| formula | space group | functional | bulk modulus [GPa] |
|---|---|---|---|
| tetragonal Be₄CdTe₅ | I-4m2, no. 119 | HISS | 58 |
| monoclinic Al₂Ni₄Zr₃ | C2/m, no. 12 | DFT-r2SCAN | 144 |
| orthorhombic B₄PuRu | Pbam, no. 55 | DFT-r2SCAN | 229 |
| monoclinic Nb₅Sb₂Te₂ | C2/m, no. 12 | r2SCAN+rVV10 | 103 |
| tetragonal CaPbTe₂ | P4/mmm, no. 123 | r2SCAN+rVV10 | 44 |
| tetragonal Be₂CaN₂ | I4/mcm, no. 140 | DFT-r2SCAN | 121 |
| tetragonal CoNi₅Zn₄ | P4/mmm, no. 123 | DFT-r2SCAN | 178 |
| Pb2Cd2SeSTe2 | Pm | DFT-PBEsol | 52 |